alpha-lithium zinc phosphate
functional: PBEsol
volume of the conventional unit cell: 2695 Å³
number of formula units Z: 32
volume per atom: 12.03 Å³

Sn$_4$In$_8$Zn$_3$TcP$_{16}$ (P$\bar{4}$m2, no. 115)
functional: r2SCAN
conventional cell volume (Z = 1): 773.4 Å³

AlCaRbF$_6$ (Imma, no. 74)
functional: r2SCAN
conventional cell volume: 537.8 Å³
number of formula units Z: 4
volume per atom: 14.94 Å³

PdCsC$_2$N$_2$Br (I4/mmm, no. 139)
functional: r2SCAN
cell volume: 699.5 Å³
number of atoms in the cell: 28
volume per atom: 24.98 Å³

InLi$_5$O$_4$ (C2/m, no. 12)
functional: MACE-MPA-0 (machine-learned potential)
volume of the unit cell (Z = 2): 222.2 Å³

SnHgZn2S4 (I-42m)
functional: PET-MAD-S 1.6 (machine-learned potential)
cell volume V: 387.5 Å³
number of atoms in the cell: 16

lithium hexafluoroarsenate (R$\bar{3}$, no. 148)
functional: r2SCAN
cell volume (hexagonal axes): 276.7 Å³
number of formula units Z: 3

VTi$_5$C$_6$ (C2/m, no. 12)
functional: SevenNet-0 (machine-learned potential)
unit cell volume: 239.2 Å³
number of formula units Z: 2

AlGaSb$_2$ (Pmc2$_1$, no. 26)
functional: SevenNet-0 (machine-learned potential)
cell volume: 241.6 Å³
number of atoms in the cell: 8

hafnium titanate (I$\bar{4}$m2, no. 119)
functional: PBEsol
unit cell volume (12 atoms): 152.4 Å³
volume per atom: 12.70 Å³

Rb2LiMnCl6 (I4/mmm)
functional: r²SCAN+U+rVV10
volume of the unit cell: 482.8 Å³
number of formula units Z: 2
volume per atom: 24.14 Å³

Ga$_2$CuLiSe$_4$ (I$\bar{4}$2m, no. 121)
functional: PET-MAD-S 1.6 (machine-learned potential)
conventional cell volume (16 atoms): 358.0 Å³

BaSc2O4 (C2/c)
functional: r2SCAN
conventional cell volume: 1173 Å³
number of formula units Z: 12
volume per atom: 13.97 Å³

Sc$_3$RhS$_6$ (R$\bar{3}$, no. 148)
functional: PET-OMat-S (machine-learned potential)
unit cell volume (hexagonal axes): 598.6 Å³
number of formula units Z: 3
volume per atom: 19.95 Å³

BaCoF4 (Cmc21)
functional: r²SCAN+D4
volume of the unit cell: 353.0 Å³
number of atoms in the cell: 24

rubidium calcium fluoride (Pm$\bar{3}$m, no. 221)
functional: r2SCAN
cell volume V: 88.10 Å³
number of formula units Z: 1